K$_4$As$_2$Se$_5$ in P2$_1$/c; r²SCAN+rVV10; E(VB) − E(VB−1): 0.00 eV
VBaCsS$_4$ in P2$_1$/m; r²SCAN+rVV10; E(VB) − E(VB−1): 0.07 eV
CaGe$_3$S$_4$ in Cmcm; DFT (r2SCAN); E(VB) − E(VB−1): 0.38 eV
HfLi$_4$GeO$_6$ in C2; DFT (r2SCAN); E(VB) − E(VB−1): 0.01 eV
C$_8$H$_{12}$N$_8$O$_5$ in P-1; r²SCAN+rVV10; E(VB) − E(VB−1): 0.00 eV
MgTiF6 in Fm-3m; DFT (r2SCAN); E(VB) − E(VB−1): 0.00 eV
Cu$_3$YS$_3$ in R-3; DFT (r2SCAN); E(VB) − E(VB−1): 0.00 eV
MgTl$_2$GeCl$_6$ in R-3; r²SCAN+rVV10; E(VB) − E(VB−1): 0.63 eV
Zr$_3$Rb$_2$OF$_{12}$ in R-3m; DFT (r2SCAN); E(VB) − E(VB−1): 0.00 eV
Bi$_2$CaO$_4$ in R3m; DFT (r2SCAN); E(VB) − E(VB−1): 0.32 eV
C$_{14}$H$_{12}$Cl$_2$Cu$_2$N$_6$ in C2/c; r²SCAN+rVV10; E(VB) − E(VB−1): 0.00 eV
Na3Pm2HoSe6 in C2/m; r²SCAN+rVV10; E(VB) − E(VB−1): 0.00 eV
glaserite tripotassium sodium disulfate; DFT (r2SCAN); E(VB) − E(VB−1): 0.00 eV
Ag$_3$K$_2$RbP$_2$ in R-3m; r²SCAN+rVV10; E(VB) − E(VB−1): 0.00 eV
AuAgSe in Cc; r²SCAN+rVV10; E(VB) − E(VB−1): 0.41 eV
GaHoO$_3$ in Pnma; DFT (r2SCAN); E(VB) − E(VB−1): 0.00 eV
VLaCa$_2$N$_4$ in Pmn2$_1$; DFT (r2SCAN); E(VB) − E(VB−1): 0.06 eV
NpRa$_4$N$_5$ in I4; DFT (r2SCAN); E(VB) − E(VB−1): 0.34 eV
InSrF$_5$ in C2/c; DFT (r2SCAN); E(VB) − E(VB−1): 0.07 eV
BiRhTi in F-43m; DFT (r2SCAN); E(VB) − E(VB−1): 0.00 eV
PrKSiS$_4$ in P2$_1$; r²SCAN+rVV10; E(VB) − E(VB−1): 0.08 eV
Mg14CdZnO16 in Pmmm; DFT (r2SCAN); E(VB) − E(VB−1): 0.77 eV
SnRhMgSc in F-43m; DFT (r2SCAN); E(VB) − E(VB−1): 0.39 eV
InMg$_2$AgSe$_4$ in I-42m; r²SCAN+rVV10; E(VB) − E(VB−1): 0.00 eV